{"formula": "cubic CaGeO3 perovskite", "sg": "Pm-3m", "xc": "DFT (r2SCAN)", "lowest ω_opt(Γ) (< 0 if imaginary) [cm^-1]": 134.5}
{"formula": "Ni₅V", "sg": "C2/m, No. 12", "case": "+1.5% uniaxial strain along [001], other dimensions held", "xc": "DFT (PBEsol)", "lowest ω_opt(Γ) (< 0 if imaginary) [cm^-1]": 179.6}
{"formula": "GaAl4N5", "sg": "Immm", "case": "at 9 GPa", "xc": "DFT (PBEsol)", "lowest ω_opt(Γ) (< 0 if imaginary) [cm^-1]": 180.5, "average κL at room temperature [W m-1 K-1]": 38.55, "mean κ_lat of the monoisotopic crystal at room temperature [W m-1 K-1]": 38.83}
{"formula": "SnNiF₆", "sg": "R-3, No. 148", "case": "-1% uniaxial strain along [0001]", "xc": "DFT (PBEsol)", "lowest ω_opt(Γ) (< 0 if imaginary) [cm^-1]": 123.0}
{"formula": "Rh₂AlSc", "sg": "Fm-3m, No. 225", "case": "on the lattice of ScZrRh2", "xc": "DFT (PBEsol)", "lowest ω_opt(Γ) (< 0 if imaginary) [cm^-1]": 135.2}
{"formula": "NiRhF6", "sg": "R-3", "case": "+1.2% biaxial strain in the (0001) plane", "xc": "PET-OMat-S (machine-learned potential)", "lowest ω_opt(Γ) (< 0 if imaginary) [cm^-1]": 124.1}
{"formula": "Pd₂NbTi", "sg": "P4/mmm, No. 123", "xc": "DFT (PBEsol)", "lowest ω_opt(Γ) (< 0 if imaginary) [cm^-1]": 114.3}
{"formula": "In4AlGaP2As4", "sg": "Cm", "case": "-0.75% biaxial strain in the (001) plane", "xc": "PET-MAD-S 1.6+D3(BJ) (machine-learned potential)", "lowest ω_opt(Γ) (< 0 if imaginary) [cm^-1]": 43.32}
{"formula": "MgY3N", "sg": "Pm-3m", "xc": "WC", "lowest ω_opt(Γ) (< 0 if imaginary) [cm^-1]": 122.4}
{"formula": "ordered Ta₃Al₀.₅Ga₀.₅", "sg": "Pm-3, No. 200", "xc": "MACE-MPA-0 (machine-learned potential)", "lowest ω_opt(Γ) (< 0 if imaginary) [cm^-1]": 44.64}
{"formula": "Al₄CdAs₄S", "sg": "R3m, No. 160", "xc": "DFT (r2SCAN)", "lowest ω_opt(Γ) (< 0 if imaginary) [cm^-1]": 41.74, "average κL at room temperature [W m-1 K-1]": 20.33, "κL perpendicular to c at room temperature [W m-1 K-1]": 26.45, "mean κ_lat of the monoisotopic crystal at room temperature [W m-1 K-1]": 20.59}
{"formula": "As₂Te₂Se", "sg": "Immm, No. 71", "xc": "MACE-MPA-0 (machine-learned potential)", "lowest ω_opt(Γ) (< 0 if imaginary) [cm^-1]": -87.90}
{"formula": "tetragonal platinous sulfide", "case": "-2.4% biaxial strain in the (110) plane", "xc": "PET-OMat-S (machine-learned potential)", "lowest ω_opt(Γ) (< 0 if imaginary) [cm^-1]": 104.9}
{"formula": "Cu4ZrS4", "sg": "I-42m", "case": "-1.6% biaxial strain in the (110) plane", "xc": "DFT (PBEsol)", "lowest ω_opt(Γ) (< 0 if imaginary) [cm^-1]": 50.78, "mean electronic dielectric constant ε∞": 9.396, "static refractive index n(0) averaged over directions": 3.065}
{"formula": "AuAsSe", "sg": "Cm", "case": "on the lattice of AuAsTe", "xc": "r²SCAN+D3(BJ)", "lowest ω_opt(Γ) (< 0 if imaginary) [cm^-1]": 61.61}
{"formula": "ordered InP₀.₄As₀.₆", "sg": "Cm, No. 8", "xc": "DFT (PBEsol)", "lowest ω_opt(Γ) (< 0 if imaginary) [cm^-1]": 47.60}
{"formula": "Y₃Sc₅N₈", "sg": "P4mm, No. 99", "xc": "DFT (r2SCAN)", "lowest ω_opt(Γ) (< 0 if imaginary) [cm^-1]": 59.89}
{"formula": "TiGaSb", "sg": "P4/nmm", "xc": "DFT (PBEsol)", "lowest ω_opt(Γ) (< 0 if imaginary) [cm^-1]": 81.06, "basal-plane ρe-ph at room temperature [μΩ·cm]": 40.58, "phonon-limited resistivity along the c axis at room temperature [μΩ·cm]": 67.92, "electron-phonon coupling constant λ": 0.772, "mean free path of electrons at room temperature [nm]": 2.511}
{"formula": "PtMo₂Ti₃", "sg": "P4/mmm, No. 123", "xc": "HISS", "lowest ω_opt(Γ) (< 0 if imaginary) [cm^-1]": 41.83}
{"formula": "LaGeN₂F", "sg": "Cmcm, No. 63", "case": "-2.4% uniaxial strain along [100], other dimensions held", "xc": "DFT (PBEsol)", "lowest ω_opt(Γ) (< 0 if imaginary) [cm^-1]": -58.06}
{"formula": "Fe2Co", "sg": "I4/mmm", "xc": "DFT (r2SCAN)", "lowest ω_opt(Γ) (< 0 if imaginary) [cm^-1]": 246.8}
{"formula": "Sn₂BaRb₂Te₄", "sg": "C2/m, No. 12", "case": "on the lattice of Cs2BaSn2Te4", "xc": "MACE-MPA-0 (machine-learned potential)", "lowest ω_opt(Γ) (< 0 if imaginary) [cm^-1]": 25.93}
{"formula": "WMoCrC3", "sg": "P-6", "xc": "PET-OMat-S (machine-learned potential)", "lowest ω_opt(Γ) (< 0 if imaginary) [cm^-1]": 222.1}
{"formula": "AgPN₂", "sg": "I-42d, No. 122", "xc": "PET-OMat-S (machine-learned potential)", "lowest ω_opt(Γ) (< 0 if imaginary) [cm^-1]": 93.10}